Compound	Symmetry	System	Theory	Remark	Result
Cd8Pd4Na	I4/mmm	-	DFT-r2SCAN	-	shear modulus G 31 GPa; Young modulus 82 GPa
InYF6	Fm-3m	H at an interstitial site	DFT-HSE06	-	ε(+1/-1) − Ev 6.01 eV; Ec − ε(+1/-1) 2.28 eV
V5NaBr12	P1	-	r²SCAN+U+rVV10	-	NN V–Br separation 2.56 Å; NN Na–Br separation 2.83 Å
PtAgO2	C2/m	-	DFT-r2SCAN	-	theoretical Eg (direct) 0.965 eV
Al4BaSe7	Pc	evaluated at temperature T = 300 K	r²SCAN+rVV10	-	phonon frequency at which cumulative κ_lat reaches 50% of the total 79 cm-1; phonon frequency at which cumulative κ_lat reaches 90% of the total 324 cm-1
Gd5Ge3O	P63/mcm	-	DFT-r2SCAN	-	stiffness coefficient c11 172 GPa; stiffness coefficient c12 48.1 GPa; stiffness coefficient c13 49.1 GPa; stiffness coefficient c33 133 GPa; stiffness coefficient c44 50.1 GPa
BaMg6Zn4	P-6m2	-	DFT-r2SCAN	-	shear modulus G 30.8 GPa; Young modulus 74.8 GPa; Poisson ratio 0.21; mass per unit volume 3.77 g/cc; bulk modulus B 43.6 GPa; universal anisotropy index (5G_V/GR + KV/KR − 6) 0.08
Ti6MoCu	Pmmm	-	DFT-r2SCAN	-	V/N 16.1 Å3/atom
W3V	Fm-3m	-	DFT-PBEsol	-	density of electronic states g(E) within roughly 0.4 eV on either side of the Fermi level 0.447 states/eV per atom; highest phonon frequency at q = 0 for the cell used in the calculation 287.5 cm-1
BiSr3N	P6_3/mmc	-	DFT-r2SCAN	-	V/N 29.1 Å3/atom
Ra2LaC3O9F	P2_1/m	-	DFT-r2SCAN	-	EFG Vzz (La) -5.69 ×10²¹ V/m²; EFG asymmetry parameter η at the La site 0.36; La quadrupolar coupling magnitude 28.3 MHz; highest nuclear quadrupole resonance frequency of lanthanum 5.99 MHz; EFG Vzz (F) 1.31 ×10²¹ V/m²; EFG asymmetry parameter η at the F site 0.76
PdLi2P2O7	Imma	-	DFT-r2SCAN	without LO-TO splitting	highest-frequency Γ mode without LO–TO splitting 1197 cm-1
ZnP4	P41212	-	HSE06 + SOC	-	undoped Seebeck coefficient α at 900 K (scattering rate ∝ DOS) -243 μV/K
terbium oxytelluride (Tb2O2Te)	I4/mmm	hole carriers	r²SCAN + SOC	-	thermopower S with 1e+18 carriers/cm³ at 600 K 702 μV/K; thermopower S with 1e+19 carriers/cm³ at 600 K 504 μV/K; thermopower S with 1e+20 carriers/cm³ at 600 K 307 μV/K; thermopower S with 1e+21 carriers/cm³ at 600 K 122 μV/K
GaV2C	P6_3/mmc	biaxially strained by -1.2% in the (10-10) plane	DFT-PBEsol	-	V/N 11.4 Å3/atom
CuPt6W	P4/mmm	-	DFT-r2SCAN	-	stiffness coefficient c11 420 GPa; stiffness coefficient c12 160 GPa; stiffness coefficient c13 224 GPa; stiffness coefficient c33 397 GPa; stiffness coefficient c44 146 GPa; stiffness coefficient c66 67.7 GPa